Computed values

Q: What does r2SCAN+D3(BJ) give for Cu2TeF6 in R-3?
A: The unit cell volume (hexagonal axes, Z = 3) is 323.0 Å³.

Q: What does r²SCAN give for tetragonal Sc3Nb2Fe8Zn2 in I-4, tetragonal?
A: The unit cell volume (Z = 4) is 870.6 Å³.

Task: estimate the GGA-PBEsol result for Pt7Pd2 in P-31m.
Answer: conventional cell volume 134.1 Å³ and number of atoms in the cell 9

Q: What does r²SCAN give for monoclinic Cs5Nb12O32 in Cm, monoclinic?
A: The conventional cell volume (Z = 2) is 1647 Å³.